Calculated properties

Compound; Space group; Theory; Result
Na3AsS4; I-43m, cubic; PBEsol; "conventional cell volume 342.2 Å³; number of formula units Z 2; volume per atom 21.39 Å³"
AgHgPS3; Cc, monoclinic; r2SCAN; "conventional cell volume 530.4 Å³; number of formula units Z 4"
CaPbTi2O6; P4mm, tetragonal; r2SCAN; conventional cell volume (10 atoms) 123.1 Å³
Er2AsCl2; P-3m1, trigonal; r2SCAN+rVV10; "conventional cell volume 123.1 Å³; number of atoms in the cell 5; volume per atom 24.63 Å³"
Au3In; Pm-3m, cubic; r2SCAN; "conventional cell volume 73.78 Å³; number of atoms in the cell 4"
CaZnSn2; P4/mmm, tetragonal; PBE; "conventional cell volume 98.21 Å³; number of formula units Z 1"
Ti2Ag2C; R-3m; r2SCAN; "conventional cell volume (hexagonal axes, 15 atoms) 222.3 Å³; volume per atom 14.82 Å³"
SrAlPdGe2; I-4m2; HSE06; conventional cell volume (10 atoms) 198.5 Å³
HfMoSi; P3m1; LDA; "conventional cell volume 50.77 Å³; number of atoms in the cell 3; volume per atom 16.92 Å³"
Sc4Zr3O12; P-1; r2SCAN; conventional cell volume (Z = 2) 446.1 Å³
Ba24Sr7PbO32; R3m; r2SCAN; "conventional cell volume (hexagonal axes) 3932 Å³; number of formula units Z 3; volume per atom 20.48 Å³"
KTaO3; R-3, rhombohedral; PBEsol; conventional cell volume (hexagonal axes, Z = 6) 452.2 Å³
Sr2FeGeO5; Cc, monoclinic; r2SCAN+U; "conventional cell volume (Z = 4) 517.0 Å³; volume per atom 14.36 Å³"
Sn4As3; R-3m; HSEsol; "conventional cell volume (hexagonal axes) 518.9 Å³; number of formula units Z 3; volume per atom 24.71 Å³"
NaC8; P2/m, monoclinic; r2SCAN+rVV10; conventional cell volume (Z = 2) 194.6 Å³
Zn2TlSb2; I4/mmm, tetragonal; r2SCAN; conventional cell volume (10 atoms) 265.0 Å³
Fe4PtNi3; P4/mmm, tetragonal; EAM (force field); "conventional cell volume 91.90 Å³; number of formula units Z 1"
MoPd3Si2; P4/mmm, tetragonal; SevenNet-l3i5 (machine-learned potential); conventional cell volume (6 atoms) 86.89 Å³
LiIn2AsS2; I-4m2; PET-MAD-S 1.6+D3(BJ) (machine-learned potential); "conventional cell volume 289.1 Å³; number of atoms in the cell 12"
Ca4AlSi3; Imm2, orthorhombic; r2SCAN; "conventional cell volume 398.1 Å³; number of formula units Z 2"
Ru; Im-3m, cubic; PBEsol; "conventional cell volume 27.48 Å³; number of atoms in the cell 2; volume per atom 13.74 Å³"
YGeS; I4/mmm, tetragonal; r2SCAN; "conventional cell volume 251.5 Å³; number of atoms in the cell 12; volume per atom 20.96 Å³"
Ca2AsPS6; R3, rhombohedral; PET-OMAD-S+D3(BJ) (machine-learned potential); "conventional cell volume (hexagonal axes, Z = 3) 660.3 Å³; volume per atom 22.01 Å³"
KCu2ScB2S6; P-3; HSEsol; "conventional cell volume 258.1 Å³; number of atoms in the cell 12; volume per atom 21.51 Å³"
Rb2NaInF6; I4/m; PBEsol; "conventional cell volume 327.5 Å³; number of formula units Z 2; volume per atom 16.38 Å³"
ZnAlSbTe; Pmn2_1, orthorhombic; r2SCAN+rVV10; conventional cell volume (8 atoms) 229.3 Å³
LaAu2Ge2; P4/nmm; r2SCAN; conventional cell volume (10 atoms) 210.7 Å³
ordered Mg0.5Zn0.5O; P3m1, trigonal; vdW-DF-cx; "conventional cell volume 48.45 Å³; number of atoms in the cell 4"
Pd5Li2Sb; I4/mmm; PET-OMat-S (machine-learned potential); "conventional cell volume 239.5 Å³; number of atoms in the cell 16"
Cu2HgSnTe2Se2; C2; HSEsol; "conventional cell volume 424.5 Å³; number of atoms in the cell 16"
InAlAsSb; R3m; PBE; "conventional cell volume (hexagonal axes) 358.2 Å³; number of formula units Z 3"
BaLaPd2Sb2; P-3m1, trigonal; vdW-DF; "conventional cell volume (6 atoms) 177.3 Å³; volume per atom 29.55 Å³"